Simulation summary

At the r2SCAN level, WNiCu2 (P-3) shows a V/N of 12 Å^3/atom.
At the r2SCAN+rVV10 and r2SCAN level, TeO3 (C2/m) shows a Fröhlich coupling constant α for electrons of 1.24, a binding energy of the electron polaron of 95 meV, a polaronic electron mass of 0.57 m_e, a valence-band Fröhlich constant of 3.54, a hole polaron binding energy of 281 meV and a hole-polaron mass m_pol of 8.7 m_e.
According to r2SCAN, Li4CoGa2 (R-3m) has an elastic shear modulus of 32 GPa and a modulus of elasticity in tension of 76 GPa.
According to PBEsol, Au2In2SnBi (R3m) has a C33 of 89.60 GPa, a C44 of 15.50 GPa, a ν_H of 0.405, a polycrystalline longitudinal sound velocity of 2.969 km s⁻¹, an aggregate shear-wave velocity V_S of 1.185 km s⁻¹ and an elastic-constant Debye temperature T_D of 136.8 K.
At the r2SCAN level, Pd6CuIn5 (Immm) shows a K_0 of 137 GPa.
At the r2SCAN+U level, Fe2ScOsO8 (Cmmm) shows a magnetic moment of 0.0 Bohr magnetons per atom.
According to r2SCAN shifted to the HSE06 gap, NaTlCaO3 (P21/m) has a calculated onset–gap separation (E_onset − E_gap) of 0.47 eV, an E_onset (direct absorption, α = 10/μm) of 3.28 eV, a direct absorption coefficient at 589 nm of 0.00 per μm and a theoretical maximum power conversion efficiency of a 0.5 μm thick solar cell from direct absorption of 7.9 %.
According to PBEsol, Co5Ni4 (I4/mmm) has a ħω_p (majority spin) of 5.3 eV, a majority-spin density of states at the Fermi level of 0.16 per eV per atom, an e–ph coupling parameter λ_maj of majority-spin electrons of 0.062, an electron–phonon transport coupling constant λ_tr for majority-spin carriers of 0.059, a plasma frequency of the minority-spin carriers of 2.7 eV and a minority-spin density of states at the Fermi level of 0.94 per eV per atom.
According to r2SCAN, ScCoSi2 (Pnma) has a K_0 of 149 GPa.
According to r2SCAN, Pb replacing Ti in NiAs-type TiSe (substitution level 1/18) has an a-axis length of 3.493 angstrom, a unit-cell parameter c of 6.812 angstrom, a mean dopant-site bond length (CN = 6) of 2.863 angstrom and an atomic volume change ΔΩ/Ω_0 of 4.907 %.
At the r2SCAN+rVV10 level, GaGeSe3 (P-31m) shows an electron DOS mass m_de of 0.13 m_e, an effective conduction band density of states (300 K) of 1.1e+18 cm⁻³, a CB1–CB2 separation of 0.30 eV, a m_h of 1.0 m_e, a DOS effective mass m*_DOS (holes) of 5.1 m_e and a 300 K effective density of valence-band states N_V of 2.9e+20 cm⁻³.
According to r2SCAN + SOC, p-type transport in Y3Cu3Sb4 (I-43d) (remark: The undoped crystal's own electrons and holes change the coefficient by 10 μV/K or more up to 10¹⁹ per cm³ at 600 K and up to 10²⁰ at 900 K, and the second set's often at heavier doping and lower temperature too. Those values, of which some even have their sign reversed, hang on the gap, and on giving electrons and holes the same relaxation time. r2SCAN usually makes a gap too narrow. HSE06 gives these bands a gap of 0.51 eV) has a peak τ-scaled power factor σS²/τ at 300 K of 9.4 ×10¹⁰ W/(m K² s), a peak τ-scaled power factor σS²/τ at 600 K of 24 ×10¹⁰ W/(m K² s) and a peak τ-scaled power factor σS²/τ at 900 K of 38 ×10¹⁰ W/(m K² s).
At the r2SCAN level, Ti5CuSn3 (P63/mcm) shows a ρ × λ (worst axis) of 35.2 ×10⁻¹⁶ Ω m² and a charge-current spin polarization P_j of -4 %.
At the r2SCAN's bands fitted to HSE06's (with spin-orbit coupling) level, KSnSb (P63mc) (temperature: 600, bands: hse06, carriers: electrons, doping: 19) shows an energy gap E_g of the band structure used, at the HSE06+SOC level of 0.57 eV.
According to r2SCAN, NaPa(AsO4)2 (I-4m2) has a V/N of 13 Å^3/atom.
At the r2SCAN level, Sc4CBi2 (I4/mmm) shows a K_0 of 74 GPa.
At the r2SCAN+rVV10 with HSE06 band edges level, Sn on Cd's site in Ag2CdSnS4 (Pc) (in the growth that favours it most) (remark: further charges may be stable) shows a formation energy E_f of the defect with charge +2 for a Fermi level at the top of the valence band of -0.58 eV, a formation energy E_f of the defect with charge +1 for a Fermi level at the top of the valence band of 0.21 eV and a formation energy E_f of the defect with charge 0 for a Fermi level at the top of the valence band of 0.97 eV.
According to r2SCAN, VPt9In2 (P4/mmm) has a N(E_F) with SOC of 0.62 per eV per atom.
At the r2SCAN level, Rh2ZnB2 (I4/mmm) shows an ab-plane electron-phonon resistivity at 300 K of 8.519 micro-ohm cm, a phonon contribution to the c-axis resistivity at 300 K of 43.79 micro-ohm cm, an electron-phonon coupling constant λ of 0.172 and a mean free path l_e of conduction electrons at 300 K of 20.15 nm.
According to PBEsol, BaSr2ZrAl2O9 (P-3m1) (+1% biaxial strain in (0001), no Poisson relaxation) has a min. optical phonon freq. at Γ (imag. as negative) of 99.47 cm⁻¹.
At the r2SCAN+rVV10 level, cubic GeTe(100) on top of cubic AgCl(100) shows an interface separation energy of 0.52 J/m², a d_min (film–substrate) of 2.77 angstrom and an interface dipole potential step ΔV of -0.73 eV.
According to r2SCAN, Y4CO3 (P2/c) has an absorption cross section per unit volume of a small sphere in water from 400 to 700 nm of 44 μm²/μm³ and an absorption cross section per unit volume of a small sphere in water from 700 to 1350 nm of 7.5 μm²/μm³.
According to r2SCAN, Ca3Ni3Zn (Cmcm) has a partial DOS of Ca 3d states at E_F per eV and Ca atom of 0.28, a partial DOS of Ni 3d states at E_F per eV and Ni atom of 0.50 and a partial DOS of Zn 3d states at E_F per eV and Zn atom of 0.011.
According to r2SCAN+rVV10, C4H16Cl6N2Ti (Pnnm) has an electron mass parallel to the c-axis of 3.5 m_e.